| Compound | Symmetry | System | Functional | Remark | Result |
|---|---|---|---|---|---|
| Cu2CoSnS4 | I-42m | - | DFT-r2SCAN | - | Cu RMS displacement per axis at 298 K 0.120 Å; Co RMS displacement per axis at 298 K 0.096 Å; Sn RMS displacement per axis at 298 K 0.091 Å; S RMS displacement per axis at 298 K 0.093 Å |
| YAM (Al<sub>2</sub>Y<sub>4</sub>O<sub>9</sub>) | - | neutral Al vacancy, 4e site (0.22, 0.18, 0.63), under Al-rich conditions | DFT-r2SCAN | - | E<sub>f</sub> (unrelaxed) 13.12 eV; ΔM<sub>tot</sub> 1 Bohr magnetons |
| rhombohedral Mg<sub>3</sub>Pb<sub>2</sub>S<sub>4</sub>Se | R3m | - | DFT-HSE06 | - | theoretical bandgap 1.50 eV |
| Ca2Pt2Ge | Fdd2 | - | DFT-r2SCAN | - | density of states at the Fermi energy including spin-orbit interaction 0.35 per eV per atom |
| orthorhombic Ag<sub>2</sub>YLa<sub>3</sub> | Pmc2<sub>1</sub> | - | DFT-r2SCAN | - | bare plasma frequency ω<sub>pl</sub> 2.32 eV; Fermi-surface rms average of v<sub>F</sub> 2.55 ×10⁵ m/s; ρ·λ 24.3 ×10⁻¹⁶ Ω m²; minimum plasma frequency 1.85 eV; largest principal plasma frequency 2.68 eV; ρλ along the most favorable axis 19.0 ×10⁻¹⁶ Ω m² |
| orthorhombic AuNiMg<sub>4</sub>La<sub>2</sub> | Amm2 | - | DFT-r2SCAN | - | La–Ni nearest-neighbor distance 2.71 Å; Mg–Ni nearest-neighbor distance 2.76 Å; Mg–Au nearest-neighbor distance 2.81 Å; La–Au nearest-neighbor distance 2.97 Å |
| Ag2CdSiSe4 | I-42m | +1% uniaxial strain along [001] | DFT (LDA) | without LO-TO splitting | highest phonon wavenumber at q = 0 (without LO–TO splitting) 414 cm-1 |
| monoclinic FeCuO<sub>3</sub> | C2/m | - | r²SCAN+U with the gap of HSE06, with independent particles | - | k (film, λ = 365 nm) 1.82; film RI at 365 nm 1.75 |